Simulation summary

## rhombohedral RaCs6I8 (space group No. 148)
r2SCAN+rVV10 results
nearest neighbours (Ra–I): 3.50 Å
nearest neighbours (Cs–I): 3.82 Å

## orthorhombic Pt3MgO6 (space group No. 65)
r²SCAN results
cohesive energy with spin-orbit coupling: 4.57 eV/atom

## trigonal La2O2CN2 (space group No. 164), free holes
r2SCAN with spin–orbit coupling results
highest power factor over relaxation time (300 K): 52 ×10¹⁰ W/(m K² s)
highest power factor over relaxation time (600 K): 61 ×10¹⁰ W/(m K² s)
highest power factor over relaxation time (900 K): 60 ×10¹⁰ W/(m K² s)

## orthorhombic IrScLa (space group No. 62)
r²SCAN results
formation energy: -0.8 eV/atom

## cubic NbCoSr2O6 (space group No. 225), at 300 K
r2SCAN+U results
lattice thermal conductivity: 8.7 W/(m K)
isotopically pure lattice thermal conductivity: 8.8 W/(m K)
lattice thermal conductivity in 100 nm grains: 7.1 W/(m K)
lattice thermal diffusivity: 3.2 mm²/s
isochoric heat capacity: 2.74 MJ/(m³ K)
heat capacity weighted anharmonic linewidth percent of frequency: 1.8

## Ge9C (space group I-4)
r²SCAN results
volume: 20 Å³/atom

## RbPa(BO3)2 (space group C2/c)
r²SCAN results
field gradient Vzz (B): 3.07 ×10²¹ V/m²
field gradient's asymmetry (B): 0.04
quadrupole coupling size (B): 3.01 MHz
highest NQR line (B): 1.51 MHz

## tetragonal Ga3ZnCu4Sc2 (space group No. 115)
r²SCAN results
formation energy: -0.3 eV/atom

## Heusler InAg2Y, (100) face, outermost layer 2 Ag, subsurface YIn and, on the other side, outermost layer YIn, subsurface 2 Ag
r²SCAN results
mean surface energy: 1.21 J/m²
mean tensile surface stress averaged over directions: 1.8 N/m

## triclinic Pb3Si2B6O16 (space group No. 2)
r²SCAN results
mean Bader charge (Pb): 1.53 e
mean Bader charge (Si): 3.33 e
mean Bader charge (B): 2.44 e
mean Bader charge (O): -1.62 e

## trigonal PtCo (space group No. 164)
HSE results
remark: doubtful: it includes the strain energy of another functional's geometry
formation energy: -0.3 eV/atom
experiment: PtCo (P4/mmm): formation enthalpy = -26.8 kJ/mol (ordered)

## orthorhombic Al3Sc7 (space group No. 71), wavelength: 800, thickness: 10
PBEsol, for the best-conducting or the mean polarisation results
remark: above a zero of ε1 at 0.58 eV that is too damped to count
energy of the lowest plasmon for the best-conducting or the mean polarisation: 13.32 eV

## orthorhombic In2Mg5Sr (space group No. 71), (010) face, 4.3 Å film
r2SCAN+D3(BJ) results
surface energy: 0.8 J/m2

## rhombohedral SrAu4As2 (space group No. 166)
GGA-PBEsol results
volume: 20 Å³/atom

## NiSnTeO6 (space group P-31c)
r2SCAN+U results
hole mass (in the ab plane): 7.1 m_e
hole mass (along c): 1.6 m_e

## molybdenite (MoS2) (space group No. 194), missing S atom neighboring S-site O
r²SCAN results
lowest energy found relative to the nearest pair (charge 0, 4.44 Å apart): 0.18 eV
lowest energy found relative to the nearest pair (charge 0, 4.77 Å apart): 0.10 eV